formula	space group	case	functional	remark	result
InP	-	Be-C pair (BeIn–CP)	HSE06	Be_In–C_P(+3) has rearranged away from the named sites	net spin moment (charge +3) 1 μB
Ti$_2$FeCoIr$_2$In$_2$	P-4m2, #115	-	r²SCAN	-	mean Bader charge (Ti) 1.46 e; mean Bader charge (Fe) -0.06 e; mean Bader charge (Co) -0.22 e; mean Bader charge (Ir) -1.72 e; mean Bader charge (In) 0.41 e
Cu$_2$MgGaS$_4$	I-42m, #121	-	r²SCAN	-	volume 19 Å³ per atom
MgWO$_4$	C2/c, #15	-	r2SCAN+rVV10	-	electron mass within layers 1.9 m_e; electron density of states mass 2.3 m_e; effective density of conduction states at 300 K 8.8e+19 per cm³; distance to the next conduction band 0.41 eV; hole mass 2.2 m_e; hole mass within layers 1.5 m_e
Pd$_6$ZnAl	P4/mmm, #123	-	r²SCAN	-	states at the Fermi level 0.88 per eV per atom
ordered Hg$_{0.25}$Cd$_{0.75}$S	P-43m, #215	-	r2SCAN+rVV10	-	field gradient Vzz (Hg) 0.00 ×10²¹ V/m²; field gradient Vzz (Cd) -0.43 ×10²¹ V/m²; field gradient's asymmetry (Cd) 0.00; field gradient Vzz (S) 2.56 ×10²¹ V/m²; field gradient's asymmetry (S) 0.00; quadrupole coupling size (S) 4.29 MHz
Ru$_3$Ir	Pmmn, #59	-	r²SCAN	-	states at the Fermi level 0.76 per eV per atom
RbCaFe$_4$As$_4$	P4/mmm, #123	-	r²SCAN	-	electrons per atom (filled shells, Rb 4p) 6.0; band centre from the Fermi level (filled shells, Rb 4p) -11.93 eV; electrons per atom (filled shells, Fe 3d) 6.7; band centre from the Fermi level (filled shells, Fe 3d) -2.83 eV; electrons per atom (filled shells, As 4s) 1.7; band centre from the Fermi level (filled shells, As 4s) -11.16 eV
LaSiBO$_5$ stillwellite	P3$_1$, #144	O vacancy (VO), Wyck. 3a, frac. coords. -0.05 0.95 0.45, most defect-favoring growth limit	r2SCAN with HSE06 band edges	further charges may be stable	formation energy with Fermi level in mid gap 0.90 eV
ReFe$_2$In	Fm-3m, #225	-	v2-sregTM	-	computed band gap 0.0 eV
K2NiF4-type Sr$_2$MnO$_4$	-	temperature: 300 K	r2SCAN+U	-	frequency below which heat is carried (50%) 84 cm-1; frequency below which heat is carried (90%) 296 cm-1
CuCrSnTe$_4$	Imma, #74	-	r2SCAN+rVV10	-	formation energy -0.3 eV per atom
TaV2Pd8	C2/m	-	r²SCAN	-	states at Fermi level with spin-orbit coupling 0.74 per eV per atom
Ag4Se2F	Cmcm	-	r²SCAN	-	field gradient Vzz (Se) -13.9 ×10²¹ V/m²; field gradient's asymmetry (Se) 0.47; field gradient Vzz (F) 3.17 ×10²¹ V/m²; field gradient's asymmetry (F) 0.12
YBiMg$_2$O$_6$	R3, #146	-	r²SCAN	-	volume 12 Å³ per atom
Mn2Fe4Ga2C	P4/mmm	-	r²SCAN	-	density 7.40 g/cm³; energy above competing phases 42 meV/atom; cohesive energy 4.36 eV/atom; states at Fermi level 0.50 per eV per atom
BaNdGaO4	P212121	-	r²SCAN	-	electron Frohlich coupling 2.81; electron polaron binding 159 meV; electron polaron mass 1.6 m_e; mean longitudinal polar phonon 55 meV
rutile-type PdF2	P42/mnm	-	r²SCAN	without LO-TO splitting	highest zone-center phonon 432 cm⁻¹
La$_2$PtGe$_6$	C2/m, #12	-	r²SCAN	-	formation energy -0.7 eV per atom
ordered Ga$_{0.6}$Al$_{0.4}$	P-1, #2	-	r²SCAN	-	elastic constant (C24) -0.1 GPa; elastic constant (C25) 4.4 GPa; elastic constant (C26) -1.5 GPa; elastic constant (C34) 1.1 GPa; elastic constant (C35) 0.4 GPa; elastic constant (C36) 2.6 GPa
NaVO$_2$F$_2$	P2$_1$, #4	substitutional Si on the vanadium site (Si$_{V}$)	HSE06	-	transition level above valence band (+2/+1) 1.62 eV; transition level below conduction band (+2/+1) 2.24 eV; transition level above valence band (+1/0) 2.04 eV; transition level below conduction band (+1/0) 1.82 eV; transition level above valence band (0/-1) 2.91 eV; transition level below conduction band (0/-1) 0.95 eV
MgRh$_2$PtB	P4/mmm, #123	neutral B vacancy (VB), 30-atom supercell, elemental reference states	PET-MAD-S 1.6 (machine-learned potential)	-	formation energy 0.4 eV
La$_3$Ir$_2$Cu$_4$	C2/m, #12	-	r²SCAN	-	reflectance (450 nm) 54 %; reflectance (550 nm) 56 %; reflectance (633 nm) 55 %; reflectance (650 nm) 55 %
BaCa$_2$LaNi	P4/mmm, #123	-	PBEsol	without LO-TO splitting	highest zone-center phonon 188 cm⁻¹
Ca$_2$In$_2$O$_5$	Pnma, #62	-	r²SCAN	-	electron effective mass 0.38 electron masses
Y$_2$Fe$_{17}$C$_2$	C2/m, #12	-	r²SCAN	-	field gradient Vzz (Y) 6.44 ×10²¹ V/m²; field gradient's asymmetry (Y) 0.70; field gradient Vzz (C) 0.82 ×10²¹ V/m²; field gradient's asymmetry (C) 0.37
BaCa4Cu2N4	P4/ncc	at 300 K	r²SCAN	-	lattice thermal conductivity within one 100 nm grain (a) 2.3 W/(m K); lattice thermal conductivity within one 100 nm grain (b) 2.3 W/(m K); lattice thermal conductivity within one 100 nm grain (c) 3.5 W/(m K)
P4/nmm PrOBr(001) on P-4m2 HgCdTe2(001) [zincblende (100)]	-	-	r2SCAN+rVV10 with HSE06 band edges	4f levels left out	valence offset (film less substrate) -2.78 eV; conduction offset (film less substrate) 2.17 eV
HfSiO$_4$	I4$_1$/amd, #141	Si-Ti pair (SiHf–TiHf)	r²SCAN	Si_Hf–Ti_Hf(-4) may not be converged	transition level above valence band (-3/-4) 5.84 eV
BiInS	C2/m, #12	free holes	r2SCAN+SOC	The undoped crystal's own electrons and holes change the coefficient by 10 μV/K or more up to 10¹⁹ per cm³ at 600 K and up to 10¹⁹ at 900 K, and the second set's often at heavier doping and lower temperature too. Those values hang on the gap, and on giving electrons and holes the same relaxation time. r2SCAN usually makes a gap too narrow. HSE06 gives these bands a gap of 0.41 eV	Seebeck coefficient at 600 K (doping 1e+18 per cm³) 116 μV/K; Seebeck coefficient at 600 K (doping 1e+19 per cm³) 342 μV/K; Seebeck coefficient at 600 K (doping 1e+20 per cm³) 179 μV/K; Seebeck coefficient at 600 K (doping 1e+21 per cm³) 35 μV/K
GeOCl$_2$	Pnna, #52	-	r2SCAN+rVV10	-	distance to the next valence band 0.00 eV
Tl(OH)F$_2$	R3m, #160	-	r2SCAN+rVV10	-	computed band gap 1.6 eV